DFT results

- MnIrCoPb (space group F-43m): GGA-PBEsol cell volume V 239.6 Å³, number of formula units Z 4
- delta-Ni₂Al₃: r²SCAN cell volume V (Z = 1) 67.46 Å³
- triclinic Mg₃SnP₂Se₂ (space group P1): r²SCAN+rVV10 cell volume V 2034 Å³, number of formula units Z 10
- In5SnSb3Te (space group P1): GGA-PBEsol cell volume V 351.3 Å³, number of formula units Z 1, volume per atom 35.13 Å³
- orthorhombic Sr₃Ga₂SnPb (space group Imm2): r²SCAN cell volume V (14 atoms) 439.7 Å³
- orthorhombic BaTiSe₃ (space group Cmc2₁): r²SCAN cell volume V (20 atoms) 528.0 Å³
- orthorhombic LaRhGe (space group Pnma): GGA-PBEsol cell volume V (Z = 4) 236.6 Å³
- rock-salt InAs: HSE cell volume V (8 atoms) 182.9 Å³, volume per atom 22.86 Å³